Computed values

r2SCAN+rVV10 gives amorphous Sn77Ge23 oxide (remark: a learned potential made the glass) a mean Born charge (Ge) of 3.65 e, a mean Born charge (O) of -2.02 e and a mean Born charge (Sn) of 4.14 e. r2SCAN meta-GGA predicts that dinickel boride [#140] (+1% biaxial strain in the (001) plane) has a lowest optical phonon at the zone centre (negative if imaginary) of 154.2 cm⁻¹. r2SCAN meta-GGA gives O6ReSr2Zn [#14] a mean spins with what they induce (Re) of 1 μB. HSE06 hybrid DFT predicts that CoMnZn4 [#123] (remark: doubtful: the run may have ended in a false, metastable or unconverged electronic or spin state) has a largest spin moment on one atom of 4.254 μB. r2SCAN meta-GGA predicts that B2WZr [#38] has a field gradient Vzz (Zr) of -0.53 ×10²¹ V/m², a field gradient's asymmetry (Zr) of 0.76, a quadrupole coupling size (Zr) of 2.24 MHz, a highest NQR line (Zr) of 0.615 MHz, a field gradient Vzz (W) of 8.61 ×10²¹ V/m² and a field gradient's asymmetry (W) of 0.13. the study of adsorption in HSE06 (starting from r2SCAN's structures) predicts that the (102) surface of Hg2P4SiSn [#121] has an adsorption energy of CO by HSE06 of -0.67 eV. r2SCAN meta-GGA predicts that CMnSc2Zn [#123] has a volume of 16 Å³/atom. r2SCAN meta-GGA gives the (001) surface of TiNbIr2 [P4/mmm] (ending in Ir over Ti and, on the other side, ending in Nb over Ir) a mean surface energy of 3.18 J/m² and a mean tensile surface stress averaged over directions of 2.3 N/m.